Calculated properties

crystal & symmetry & method & result \\
\hline
Ti2WAl & Fm-3m & r2SCAN meta-GGA & imaginary part of the interband dielectric function at 0.5 eV 12; imaginary part of the interband dielectric function at 0.75 eV 20; imaginary part of the interband dielectric function at 1 eV 56; imaginary part of the interband dielectric function at 1.25 eV 46; imaginary part of the interband dielectric function at 1.5 eV 39; imaginary part of the interband dielectric function at 2 eV 26 \\
Ni3Zn & Pm-3m & r2SCAN meta-GGA & imaginary part of the interband dielectric function at 0.5 eV 52; imaginary part of the interband dielectric function at 0.75 eV 67; imaginary part of the interband dielectric function at 1 eV 70; imaginary part of the interband dielectric function at 1.25 eV 36; imaginary part of the interband dielectric function at 1.5 eV 23; imaginary part of the interband dielectric function at 2 eV 19 \\
HfNiSb & P-6m2 & r2SCAN meta-GGA & imaginary part of the interband dielectric function at 0.5 eV 6.9; imaginary part of the interband dielectric function at 0.75 eV 17; imaginary part of the interband dielectric function at 1 eV 14; imaginary part of the interband dielectric function at 1.25 eV 19; imaginary part of the interband dielectric function at 1.5 eV 17; imaginary part of the interband dielectric function at 2 eV 15 \\
YSc2MgPd4 & R-3m & r2SCAN meta-GGA & imaginary part of the interband dielectric function at 3 eV 5.7; imaginary part of the interband dielectric function at 5 eV 11 \\
Hf3Ir5B2 & P4/mbm & r2SCAN meta-GGA & imaginary part of the interband dielectric function at 0.5 eV 7.5; imaginary part of the interband dielectric function at 0.75 eV 7.4; imaginary part of the interband dielectric function at 1 eV 5.4; imaginary part of the interband dielectric function at 1.25 eV 6.5; imaginary part of the interband dielectric function at 1.5 eV 11; imaginary part of the interband dielectric function at 2 eV 15 \\
LaNiCuGa2 & P4/nmm & r2SCAN meta-GGA & imaginary part of the interband dielectric function at 0.5 eV 93; imaginary part of the interband dielectric function at 0.75 eV 46; imaginary part of the interband dielectric function at 1 eV 27; imaginary part of the interband dielectric function at 1.25 eV 24; imaginary part of the interband dielectric function at 1.5 eV 18; imaginary part of the interband dielectric function at 2 eV 15 \\
VRh3Pt2 & Cmmm & r2SCAN meta-GGA & imaginary part of the interband dielectric function at 3 eV 18; imaginary part of the interband dielectric function at 5 eV 5.1 \\
MgPd6Ag2 & P42/mnm & r2SCAN meta-GGA & imaginary part of the interband dielectric function at 3 eV 9.6; imaginary part of the interband dielectric function at 5 eV 4.9 \\